We ran hybrid DFT (HSE06) on the (Hf_Si + Oᵢ) complex in beta-silicon nitride and found that its M_tot (q = 0) is 0 Bohr magnetons and its M_tot (q = -2) is 0 Bohr magnetons. When Ba₂Fe₂O₅ (dibarium ferrite) (No. 15) is calculated with r²SCAN+U, the modulus of elasticity in shear is 33.4 GPa, the Young's modulus (Y) is 87.8 GPa, the Poisson ratio is 0.31, the crystallographic density D_x is 5.30 g/cm³, the incompressibility K is 76.9 GPa and the universal anisotropic index is 0.70.